{"compound": "Rb4La3PuSe8", "space_group": "R-3m", "method": "r2SCAN+rVV10", "ab-plane effective electron mass [m₀]": 8.2}
{"compound": "C8H5Cl2NO", "space_group": "P2_1/c", "method": "r2SCAN+rVV10", "effective electron mass at 2° to the c direction [m₀]": 1.1, "electron effective mass along [010] [m₀]": 1.9, "conduction-band effective mass 2° off the bc-plane normal [m₀]": 4.9}
{"compound": "C6H11Cl5OZr", "space_group": "P-1", "method": "r2SCAN+rVV10", "m_e* (8° from [1−10]) [m₀]": 3.6, "electron effective mass at 21° from the a axis [m₀]": 15}
{"compound": "RuAcRa2O6", "space_group": "C2/m", "method": "DFT-r2SCAN", "electron effective mass along [010] [m₀]": 0.78, "electron effective mass along the c axis [m₀]": 0.82, "m_e* (⊥ bc) [m₀]": 13}
{"compound": "HfTl2Se3", "space_group": "P2_1/m", "method": "r2SCAN+rVV10", "electron effective mass along [010] [m₀]": 0.31, "effective electron mass m*_e (∥ [10−1]) [m₀]": 1.9, "m_e* (14° from [101]) [m₀]": 8.9}
{"compound": "Sb4O5Br2", "space_group": "P2_1/c", "method": "DFT-r2SCAN", "electron effective mass at 6° from the a axis [m₀]": 0.69, "electron effective mass along [010] [m₀]": 0.80, "effective electron mass at 6° to the ab-plane normal [m₀]": 2.5}
{"compound": "MnCs2I2Br4", "space_group": "I4/mmm", "method": "r2SCAN+U+rVV10", "ab-plane effective electron mass [m₀]": 1.2, "electron effective mass along the c axis [m₀]": 0.18}
{"compound": "CsAlSe2", "space_group": "C2/c", "method": "r2SCAN+rVV10", "effective electron mass at 5° to the ab-plane normal [m₀]": 0.24, "electron effective mass at 5° from the a axis [m₀]": 0.30, "electron effective mass along [010] [m₀]": 0.33}
{"compound": "V3MgO8", "space_group": "C2/c", "method": "r2SCAN+U", "m_e* (2° from [101]) [m₀]": 12, "m_e* (18° from [10−1]) [m₀]": 13, "electron effective mass along [010] [m₀]": 18}
{"compound": "MgMn4O8", "space_group": "P-1", "method": "r2SCAN+U", "m_e* (2° from [011]) [m₀]": 0.96, "m_e* (3° from [01−1]) [m₀]": 1.7, "m_e* (⊥ bc) [m₀]": 34}
{"compound": "RbSmO2", "space_group": "R-3m", "method": "DFT-r2SCAN", "ab-plane effective electron mass [m₀]": 0.59, "electron effective mass along the c axis [m₀]": 0.62}
{"compound": "CdK2GeBr6", "space_group": "R3", "method": "r2SCAN+rVV10", "ab-plane effective electron mass [m₀]": 0.38, "electron effective mass along the c axis [m₀]": 0.37}
{"compound": "PbLi2Rb3Cl9", "space_group": "P-3m1", "method": "r2SCAN+rVV10", "ab-plane effective electron mass [m₀]": 0.49, "electron effective mass along the c axis [m₀]": 0.68}
{"compound": "YGe2NbO8", "space_group": "I-4m2", "method": "DFT-r2SCAN", "ab-plane effective electron mass [m₀]": 2.4, "electron effective mass along the c axis [m₀]": 5.1}
{"compound": "C7H8N2O4S", "space_group": "P-1", "method": "r2SCAN+rVV10", "effective electron mass m*_e (∥ [1−10]) [m₀]": 8.5, "m_e* (11° from [110]) [m₀]": 14}
{"compound": "C4H3AgN2O", "space_group": "P21/c", "method": "r2SCAN+rVV10", "electron effective mass along [010] [m₀]": 1.1, "effective electron mass at 2° to the ab-plane normal [m₀]": 4.1, "electron effective mass at 2° from the a axis [m₀]": 8.0}
{"compound": "BaCd2(PO4)2", "space_group": "R-3", "method": "DFT-r2SCAN", "ab-plane effective electron mass [m₀]": 0.45, "electron effective mass along the c axis [m₀]": 0.67}
{"compound": "U3Cs4Si4O17", "space_group": "Cm", "method": "r2SCAN+U", "electron m* (∥ a) [m₀]": 2.3, "electron effective mass along [010] [m₀]": 5.4}
{"compound": "SrNa4As2", "space_group": "R-3m", "method": "r2SCAN+rVV10", "ab-plane effective electron mass [m₀]": 0.15, "electron effective mass along the c axis [m₀]": 0.11}
{"compound": "AgTlKCl3", "space_group": "P2_1/m", "method": "r2SCAN+rVV10", "electron effective mass along the c axis [m₀]": 0.49, "electron effective mass along [010] [m₀]": 0.74}
{"compound": "Nb2RaO6", "space_group": "P2_1/c", "method": "DFT-r2SCAN", "conduction-band effective mass 4° off the bc-plane normal [m₀]": 1.0, "effective electron mass at 4° to the c direction [m₀]": 3.1, "electron effective mass along [010] [m₀]": 3.4}
{"compound": "VAg3Se2S2", "space_group": "Cmm2", "method": "r2SCAN+rVV10", "electron effective mass along [010] [m₀]": 5.0, "electron m* (∥ a) [m₀]": 5.4, "electron effective mass along the c axis [m₀]": 6.0}
{"compound": "TlCs2Br5", "space_group": "Pnma", "method": "r2SCAN+rVV10", "electron effective mass along [010] [m₀]": 0.28, "electron effective mass along the c axis [m₀]": 0.85, "electron m* (∥ a) [m₀]": 1.2}
{"compound": "AlHCl4", "space_group": "C2/c", "method": "r2SCAN+rVV10", "effective electron mass m*_e (∥ [101]) [m₀]": 0.87, "m_e* (4° from [10−1]) [m₀]": 3.3, "electron effective mass along [010] [m₀]": 7.7}